First-principles data

C7H15NaO7Te [P21]; r2SCAN with spin–orbit coupling; spin-splitting energy ΔE (VB): 0.00 meV; SOC-induced conduction-band spin splitting: 0.00 meV
CaMgO2 [Pmmn], (001) in-plane biaxial strain of +1.6%; DFT (r2SCAN); softest optical mode frequency at q = 0 (negative if unstable): -56.83 cm^-1; relative permittivity ε_r (electronic contribution, averaged over directions): 3.377; static refractive index n(0) averaged over directions: 1.838
Gd2H4S [R-3m]; r2SCAN shifted to the HSE06 gap; n(E ⊥ c) at 589 nm: 3.13; refractive index n in the crystallographic c direction at λ = 589 nm: 2.70
Ga4SnSb2Te [I-42m]; r2SCAN+rVV10; modulus of rigidity: 30 GPa; Young's modulus E: 76 GPa
Fe6SiSb3 [P63/m]; DFT (r2SCAN); net spin moment: 1.55 μB/atom
MgRh2Cu [P4/mmm]; DFT (r2SCAN); average imaginary part of the interband relative permittivity (800–2500 nm): 40
Zn0.067Ge0.933Te [R3m], random-alloy phase; hybrid DFT (HSE06); calculated band gap with SOC: 0.81 eV; calculated smallest direct gap: 1.04 eV
CsSb2F7 [C2/c]; DFT (r2SCAN); bulk modulus K: 18 GPa
Ir3Te2Se4 [C2/m]; DFT (r2SCAN); elastic modulus c11: 241 GPa; elastic modulus c12: 78.6 GPa; elastic modulus c13: 86.7 GPa; elastic modulus c22: 218 GPa; elastic modulus c23: 70.2 GPa; elastic modulus c33: 121 GPa
LaRuPb [P4/nmm]; DFT (r2SCAN); density of states N(E) averaged over approximately E_F ± 0.2 eV: 0.963 states/eV per atom
Tm3B5O12 [Pmna], zirconium-for-thulium substitution, on the 4e position, fractional coordinates 0.13, 0, 0; r2SCAN with HSE06 band edges; N_unpaired (excluding 4f, q = +1): 0.00; N_unpaired (excluding 4f, q = 0): 1
K2UO4 [I4/mmm], neutral uranium vacancy defect, periodic cell with 35 atoms; SCAN+rVV10; total magnetization of the cell: 5.999 Bohr magnetons; largest local spin magnetic moment μ_spin: 0.843 Bohr magnetons
orthorhombic InS(101) grown on trigonal PtS2(0001); r2SCAN+rVV10; work of separation: 0.45 J m⁻²; shortest distance across the interface: 2.94 Å; interfacial dipole: -0.05 eV
monocelsian (BaAl2Si2O8); DFT (r2SCAN); band gap pressure coefficient: 53.2 meV/GPa; calculated hydrostatic deformation potential of the gap (dE_g/dlnV): -4.78 eV; calculated volume deformation potential of the minimum direct band gap: -4.73 eV; bulk modulus B: 90.0 GPa
fcc Pt(110)/skutterudite CoSb3(110) Schottky contact; r2SCAN+rVV10 with HSE06 band edges (remark: this method failed a lab check: a barrier's change between two metals on one substrate); n-type SBH: 0.650 eV; p-type SBH: 0.144 eV
Mg2NbAu3 [P4/mmm]; DFT (r2SCAN); V/N: 17.4 A^3/atom